## Ba3Sc2O6 in I4/mmm, at 600 K
r2SCAN results
lattice thermal conductivity (a): 2.6 W/(m K)
lattice thermal conductivity (b): 2.6 W/(m K)
lattice thermal conductivity (c): 1.9 W/(m K)

## cubic NiMg3O4 in Pm-3m, temperature: 300
r2SCAN+U results
share of the heat-carrying phonons' scattering that is by four-phonon collisions at 300 K by the Boltzmann equation in r2SCAN+U: 6.1 %
free path beyond which half of the heat is carried at 300 K by the Boltzmann equation in r2SCAN+U: 202.7 nm

## orthorhombic Ni2Lu3Ge3 in Cmcm
r2SCAN results
mean Bader basin volume (Lu): 14.9 Å³
mean Bader basin volume (Ni): 16.2 Å³
mean Bader basin volume (Ge): 21.7 Å³

## orthorhombic NpAuKTe3 in Cmcm
r2SCAN+rVV10 results
mean Bader charge (K): 0.81 e
mean Bader charge (Au): -0.42 e
mean Bader charge (Np): 1.70 e
mean Bader charge (Te): -0.69 e